Computed values

[DFT-r2SCAN] SrCu₂Zn₂ intermetallic [C2/c, No. 15]: cell volume V (20 atoms) = 390.2 Å³
[DFT-PBEsol] indium antimonide In₂Sb₇ [P3̄1m, No. 162]: volume of the conventional unit cell = 239.2 Å³, number of atoms in the cell = 9
[DFT-PBEsol] Cs2MgCdAs2 [P-4m2]: volume of the unit cell = 181.6 Å³, number of formula units Z = 1, volume per atom = 30.26 Å³
[PBE+D3(BJ)] AuAlTeSe [Pmm2, No. 25]: unit cell volume (4 atoms) = 94.83 Å³
[DFT-PBEsol] TaNb₃P₂N₂ [Cm, No. 8]: volume of the conventional unit cell = 210.9 Å³, number of atoms in the cell = 16, volume per atom = 13.18 Å³
[DFT-PBEsol] cesium potassium sodium phosphide CsKNaP [P3̄m1, No. 164] (remark: doubtful: it relaxed to a cell whose proportions differ from the given one's by over 8%): conventional cell volume = 271.1 Å³, number of formula units Z = 2
[DFT-PBEsol] Hf₃Sn intermetallic [Pm3̄m, No. 221]: cell volume V (4 atoms) = 83.47 Å³, volume per atom = 20.87 Å³
[r2SCAN+SOC] HfV₃Si₂C₂ [P3m1, No. 156]: volume of the conventional unit cell = 97.64 Å³, number of formula units Z = 1
[DFT-r2SCAN] potassium chloride KCl₃ [R3̄m, No. 166]: conventional cell volume (hexagonal axes, 12 atoms) = 470.4 Å³
[DFT-r2SCAN] strontium nickel zinc silicide SrNi₄ZnSi₃ [Cmcm, No. 63]: unit cell volume (Z = 4) = 525.2 Å³, volume per atom = 14.59 Å³
[rev-vdW-DF2] W2TiMoS8 [P3m1]: volume of the conventional unit cell (Z = 1) = 218.1 Å³, volume per atom = 18.17 Å³
[DFT-PBEsol] IrCoCu₄Al₆ intermetallic [P2/m, No. 10]: conventional cell volume = 162.4 Å³, number of formula units Z = 1
[DFT-r2SCAN] Lu₂Si₂O₇ [P4₃2₁2, No. 96]: volume of the conventional unit cell (Z = 4) = 513.5 Å³
[PET-MAD-S 1.6 (machine-learned potential)] SbAl₂PAs₂ [Imm2, No. 44]: unit cell volume = 304.7 Å³, number of formula units Z = 2
[SevenNet-l3i5 (machine-learned potential)] LiAu2F4 [Fd-3m]: unit-cell volume (56 atoms) = 882.7 Å³
[AM05] barium strontium titanium oxide BaSrTi₂O₆ [Fm3̄m, No. 225]: volume of the unit cell = 491.3 Å³, number of atoms in the cell = 40
[DFT-r2SCAN] KNi₂In₆Ga₃ intermetallic [P6/mmm, No. 191]: unit cell volume = 254.0 Å³, number of atoms in the cell = 12
[PET-OMat-S (machine-learned potential)] Sn₃Ge₃Se₄Te₂ [Cm, No. 8]: unit cell volume = 669.1 Å³, number of formula units Z = 2, volume per atom = 27.88 Å³
[DFT-HSE06] Cu2CdSiTeS3 [Cm]: conventional cell volume = 343.1 Å³, number of formula units Z = 2
[DFT-r2SCAN] SiC [P6̄m2, No. 187]: cell volume V (4 atoms) = 43.74 Å³
[r2SCAN+rVV10] strontium calcium sulfide Sr₃CaS₄ [Cmmm, No. 65]: volume of the unit cell = 418.2 Å³, number of formula units Z = 2
[DFT-HSE06] FeSn₂ intermetallic [Fddd, No. 70]: unit-cell volume (48 atoms) = 974.3 Å³
[DFT-HSE06] Pb₅C₄Ge [I4̄m2, No. 119]: unit cell volume = 415.2 Å³, number of formula units Z = 2
[DFT-HSE06] PtIrNi intermetallic [P3m1, No. 156] (remark: doubtful): conventional cell volume (6 atoms) = 83.77 Å³, volume per atom = 13.96 Å³